Within r²SCAN, BaThBr6 (Pmma, orthorhombic) is found to have a r2SCAN gap without SOC of 2.96 eV.

BaMg2N2 (I4/mmm, tetragonal) was studied in r²SCAN, where its r2SCAN gap without SOC equals 1.77 eV.